Calculated properties

| crystal | symmetry | theory | incompressibility [GPa] |
|---|---|---|---|
| Ag2Al2GeO6 | C2/m, No. 12 | r2SCAN | 137 |